DFT results

| formula | space group | system | functional | remark | result |
|---|---|---|---|---|---|
| HfZrMoZn | P4mm | - | r2SCAN | - | absorptive part ε_2 of the interband dielectric function averaged from 800 to 2500 nm 32 |
| hexagonal Nb5N6 | P63/mcm, No. 193 | Vac_N migration, path: the easiest that leads in all three directions | r2SCAN on a learned potential's paths | - | 3D migration barrier 4.16 eV |
| Ac2Pa2O7 | Fd-3m | - | r2SCAN | - | electron count per formula unit in the interstitial region 0.02 |
| tetragonal ordered SrZr0.5Ti0.5O3 | P4/mmm, No. 123 | - | LDA | - | mean atomic volume 13 Å3/atom |
| tetragonal ordered Sr0.5Ca0.5ZnF4 | I-4, No. 82 | - | r2SCAN | - | electron–LO-phonon coupling constant α_e 5.31; binding energy of the electron polaron 220 meV; electron polaron mass 2.6 m₀; hole Fröhlich parameter α_h 17.3; ⟨ħω_LO⟩ 38 meV |
| Sr2CeTi2O7 | I4/mmm | - | HSE06 | - | max abs(m) in Ce atomic spheres 0.97 μ_B; max abs(m) in Ti atomic spheres 0.29 μ_B |
| rhombohedral VAg3S3Se | R3m, No. 160 | - | LDA+U | - | softest optical mode frequency at q = 0 (negative if unstable) 43.76 cm-1 |
| rhombohedral AgBaB9O15 | R3c, No. 161 | calculated at 300 K | r2SCAN | - | phonon thermal conductivity (κ_ph) 1.8 W/(m K); isotope-pure lattice thermal conductivity (LTC) 1.8 W/(m K); κ_L at 100 nm grain size 1.7 W/(m K); thermal diffusivity due to phonons 1.0 mm²/s; isochoric heat capacity Cv 1.78 MJ/(m³ K) |
| tetragonal ordered Cd0.5Zn0.5O | I-42d, No. 122 | Ga atom occupying a Zn lattice site, 1/8 substitution | r2SCAN+D4 | - | computed widest DOS gap near the Fermi level E_F 0.325 eV; computed energy gap between occupied and unoccupied states 0.000 eV |
| YPt9Sb2 | P4/mmm | - | r2SCAN | metallic, and in good metals electrons carry most of the heat | Pugh ratio (K/G) 4.40; longitudinal speed of sound 3.90 km/s; transverse wave speed c_T 1.63 km/s; average acoustic velocity 1.84 km/s; θ_D 214 K; κ_ph,min 0.61 W/(m K) |
| rhombohedral SnCdTl2Br6 | R3, No. 146 | - | r2SCAN+rVV10 shifted to the HSE06 gap | - | refractive index in the long-wavelength limit 2.21; high-frequency dielectric constant 4.86; index of refraction at 589 nm 2.36; double refraction at long wavelengths 0.059; refractive-index anisotropy at 589 nm 0.072; threshold energy for direct absorption of 1 per micrometer 2.95 eV |
| rhombohedral In4Rh2IrBa | R-3m, No. 166 | - | LDA | - | average DOS within approximately ±0.2 eV of the Fermi level 0.533 states/eV per atom |